When intermetallic Mg8RhIn5 in #82 is calculated with DFT (r2SCAN), the volume of the conventional unit cell is 637.8 Å³ and the number of formula units Z is 2.

We ran DFT (r2SCAN) on Sr2Ag2Sn in C2/c and found that its cell volume (Z = 4) is 556.2 Å³ and its volume per atom is 27.81 Å³.

When the cesium yttrium zinc telluride CsYZnTe3 in #63 is calculated with r²SCAN+rVV10, the conventional cell volume (Z = 4) is 853.7 Å³.

When the strontium bismuth oxide Sr3Bi2O in #55 is calculated with r²SCAN+rVV10, the volume of the unit cell is 729.4 Å³ and the number of formula units Z is 4.

When dipotassium disulfide (KS) in #189 is calculated with DFT (r2SCAN), the unit-cell volume (12 atoms) is 366.2 Å³.

We ran r²SCAN+rVV10 on NaGe3SbTe5 in #8 and found that its cell volume is 573.0 Å³ and its number of formula units Z is 2.

When CaFeOS in #36 is calculated with hybrid DFT (HSE06), the cell volume V is 287.2 Å³ and the number of atoms in the cell is 16.

We ran PET-OMat-S+D3(BJ) (machine-learned potential) on the barium strontium telluride BaSrTe2 in #123 and found that its unit-cell volume is 159.1 Å³ and its number of formula units Z is 1.

When ordered Ge0.5Si0.5C in #187 is calculated with PBEsol+D3, the unit-cell volume (4 atoms) is 57.96 Å³.

We ran hybrid DFT (HSE06) on RuIn3 in P42/mnm and found that its unit cell volume (16 atoms) is 356.8 Å³.

We ran DFT (r2SCAN) on K2LiNbO4 in Pc and found that its volume of the unit cell is 268.6 Å³, its number of atoms in the cell is 16 and its volume per atom is 16.79 Å³.

We ran DFT (PBEsol) on Ag2CdSnSTe3 in P1 and found that its unit cell volume (Z = 1) is 242.2 Å³.

We ran DFT (LDA) on intermetallic ZrZnAg in #129 and found that its volume of the conventional unit cell is 102.1 Å³ and its number of formula units Z is 2.

When Cs5HF4 in I4/m is calculated with hybrid DFT (HSE06), the volume of the conventional unit cell is 572.5 Å³ and the number of formula units Z is 2.

We ran DFT (PBEsol) on the magnesium zinc oxide Mg2Zn3O5 in #119 and found that its unit cell volume is 237.3 Å³, its number of formula units Z is 2 and its volume per atom is 11.87 Å³.

We ran DFT (PBE) on the lead titanium tin oxide Pb2TiSnO6 in #25 and found that its unit cell volume is 138.4 Å³, its number of atoms in the cell is 10 and its volume per atom is 13.84 Å³.

We ran DFT (r2SCAN) on the lanthanum rhodium selenide La3RhSe2 in #139 and found that its volume of the conventional unit cell is 338.9 Å³ and its number of atoms in the cell is 12.

When the zinc molybdenum fluoride ZnMo3F20 in #2 is calculated with r²SCAN+U+rVV10, the unit cell volume is 318.0 Å³ and the number of atoms in the cell is 24.

When Cs3BiSbCl9 in P3m1 is calculated with DFT (PBE), the unit cell volume (Z = 1) is 510.9 Å³ and the volume per atom is 36.49 Å³.

When intermetallic ZrGaAl in #129 is calculated with DFT (r2SCAN), the cell volume V (6 atoms) is 107.0 Å³.

We ran r²SCAN+U on the magnesium nickel oxide MgNi2O4 in #10 and found that its volume of the conventional unit cell is 69.79 Å³ and its number of atoms in the cell is 7.

When Rb2MnHCl6 in #139 is calculated with r²SCAN+U+rVV10, the conventional cell volume (20 atoms) is 490.0 Å³.

We ran hybrid DFT (HSE06) on the rubidium indium iodide RbIn4I5 in #87 and found that its unit cell volume is 903.4 Å³ and its number of formula units Z is 2.

We ran DFT (r2SCAN) on Hg3Zn3Se5Te in #156 and found that its conventional cell volume is 324.8 Å³ and its number of formula units Z is 1.

We ran r²SCAN+rVV10 on the cesium ruthenium chloride CsRuCl6 in #166 and found that its volume of the unit cell (hexagonal axes) is 672.2 Å³, its number of atoms in the cell is 24 and its volume per atom is 28.01 Å³.

When MnGa4 in Im-3m is calculated with DFT (r2SCAN), the volume of the unit cell (Z = 2) is 172.7 Å³ and the volume per atom is 17.27 Å³.

We ran DFT (r2SCAN) on the vanadium molybdenum phosphide V2MoP in #131 and found that its unit-cell volume is 103.3 Å³ and its number of atoms in the cell is 8.

We ran MACE-MPA-0 (machine-learned potential) on Ga3AlAs4 in P3m1 and found that its unit-cell volume is 189.2 Å³, its number of formula units Z is 1 and its volume per atom is 23.66 Å³.

We ran r²SCAN+U on the cesium rubidium manganese oxide CsRb2MnO4 in #121 and found that its cell volume V is 344.5 Å³ and its number of formula units Z is 2.

When the manganese iron indium oxide MnFeIn2O6 in #7 is calculated with DFT (r2SCAN), the conventional cell volume is 226.0 Å³ and the number of atoms in the cell is 20.

When Al5GeP4 in #160 is calculated with DFT (r2SCAN), the unit cell volume (hexagonal axes, Z = 3) is 634.5 Å³ and the volume per atom is 21.15 Å³.

We ran DFT (LDA) on the zirconium titanium carbide Zr2TiC3 in #139 and found that its volume of the conventional unit cell is 139.2 Å³ and its number of atoms in the cell is 12.